formula, space group, case, theory, remark, result
Mg₆GeO₈, "Fm3̄m, cubic", Ge on the Mg site, r²SCAN with HSE06 band edges, further charges may be stable, "PL FWHM (300 K, hole capture, initial charge 0) 0.77 eV"
ScFe₂In, "Pmma, orthorhombic", -, r2SCAN meta-GGA, -, C44 57.7 GPa; C55 43.0 GPa; C66 80.5 GPa
Nb2MoZn, P4/mmm, -, MACE-MPA-0 (machine-learned potential), -, lowest Γ-point phonon frequency excluding acoustic modes (imaginary reported as negative) 97.76 cm-1
ScCd₃, "P6₃/mmc, hexagonal", -, r2SCAN meta-GGA, -, bulk modulus K 70 GPa
Sc₂Nb₂Fe₂Si₃Ge, "Cm, monoclinic", -, HISS+SOC, -, theoretical energy band gap 0.00 eV
NaPbPd6O8, Pm-3, -, r2SCAN meta-GGA, -, magnetic moment per atom 0.04 μB per atom
BiScTe₃, "R3m, rhombohedral", 600 K, r²SCAN+rVV10, -, third-order anharmonic force in classically sampled thermal configurations as a percent of the harmonic force 29; percentage contribution of four-phonon processes to the scattering of heat-carrying phonons 13; off-diagonal contribution to lattice thermal conductivity in percent 7
Nb₂InSn₃, "Fdd2, orthorhombic", -, rMS-RPBEl, -, DOS near EF (about ±0.4 eV) 0.503 states/eV per atom
Ag₂GaAl₃, "P2₁/m, monoclinic", -, r2SCAN meta-GGA, -, zz component of the Ga electric-field-gradient tensor in its principal axis system 9.85 ×10²¹ V/m²; (Vxx − Vyy)/Vzz at the Ga site 0.11; abs(CQ) for Ga 40.7 MHz; highest nuclear quadrupole resonance frequency of gallium 20.4 MHz
potassium thiobenzoate (C₇H₅KOS), "C2/c, monoclinic", -, r²SCAN+rVV10, -, average net Bader charge per K atom 0.85 e; average net Bader charge per H atom 0.06 e; average net Bader charge per C atom 0.08 e; average net Bader charge per O atom -1.26 e; average net Bader charge per S atom -0.45 e
Sr₃Mn₂Cu₂As₄, "P3̄m1, trigonal", -, r²SCAN with spin–orbit coupling, -, MAE density -0.28 MJ/m³; E_MAE -0.22 meV per magnetic atom
ZnSiP, C2/m, electrons, HSE06 with spin–orbit coupling, -, maximum power factor per unit relaxation time (PF/τ) for Seebeck magnitudes ≥ 100 μV/K at 300 K 4.3 ×10¹⁰ W/(m K² s); maximum power factor per unit relaxation time (PF/τ) for Seebeck magnitudes ≥ 100 μV/K at 600 K 48 ×10¹⁰ W/(m K² s)
Ba₂RhPtSn₄, "Amm2, orthorhombic", -, r2SCAN meta-GGA, -, electronic density of states N(EF) with SO coupling 0.42 per eV per atom
Ba₃AuIn, "Pnma, orthorhombic", -, r2SCAN meta-GGA, -, bulk modulus K 21 GPa
oxammite ((NH₄)₂C₂O₄·H₂O), -, -, r²SCAN+rVV10, -, average atomic basin volume of carbon from Bader analysis 5.2 Å^3; average atomic basin volume of hydrogen from Bader analysis 2.2 Å^3; average atomic basin volume of oxygen from Bader analysis 16.9 Å^3; average atomic basin volume of nitrogen from Bader analysis 15.5 Å^3
Fe₃Al₂Si₄, "Cmcm, orthorhombic", -, r²SCAN with spin–orbit coupling, "The undoped crystal's own electrons and holes change the coefficient by 10 μV/K or more up to 10²¹ per cm³ at 300 K, up to 10²¹ at 600 K and up to 10²¹ at 900 K, and the second set's often at heavier doping and lower temperature too. Those values hang on the overlap, and on giving electrons and holes the same relaxation time", relaxation-time-normalized electrical conductivity of the undoped crystal parallel to the c axis at 300 K 22 ×10¹⁸ per Ω m s; relaxation-time-normalized electrical conductivity of the undoped crystal parallel to the c axis at 600 K 23 ×10¹⁸ per Ω m s; relaxation-time-normalized electrical conductivity of the undoped crystal parallel to the c axis at 900 K 25 ×10¹⁸ per Ω m s
K₂Na₄Sr₁₂O₁₅, "P3̄m1, trigonal", -, r²SCAN+rVV10, -, energy per unit area required to peel a layer from the bulk 9.0 meV/Å²
AgNiSe2, R-3m, -, r2SCAN meta-GGA, -, imaginary dielectric function ε2 (interband only) at 3 eV 6.6; imaginary dielectric function ε2 (interband only) at 5 eV 6.4
Mg₆Co₁₆Si₇, "Fm3̄m, cubic", -, r2SCAN meta-GGA, -, average atomic basin volume of magnesium from Bader analysis 5.8 Å^3; average atomic basin volume of cobalt from Bader analysis 13.9 Å^3; average atomic basin volume of silicon from Bader analysis 13.9 Å^3
NaBaAgSnSe4, I-4, -, HSE06 hybrid DFT, -, effective mass of electrons 0.24 mₑ
P63/mmc Ti(0001) on F-43m InAs(111)A, -, -, r²SCAN+rVV10, -, minimum interfacial distance 2.48 Å; interfacial dipole energy 0.556 eV
Sr₄BiAsO, "I4mm, tetragonal", free holes, r²SCAN with spin–orbit coupling, -, Seebeck coefficient α for a doping density of 1e+18/cm³ at 600 K 522 μV/K; Seebeck coefficient α for a doping density of 1e+19/cm³ at 600 K 324 μV/K; Seebeck coefficient α for a doping density of 1e+20/cm³ at 600 K 138 μV/K; Seebeck coefficient α for a doping density of 1e+21/cm³ at 600 K 50 μV/K
FeCo₂Ni₂Pt, "Cm, monoclinic", -, r2SCAN meta-GGA, -, average volume per atom 11.8 Å³/atom
MgGa₂SiAs₄, "I4̄2m, tetragonal", C atom occupying an As lattice site, r²SCAN with HSE06 band edges, further charges may be stable, unpaired electron count at charge 0 1; unpaired electron count at charge -1 0.00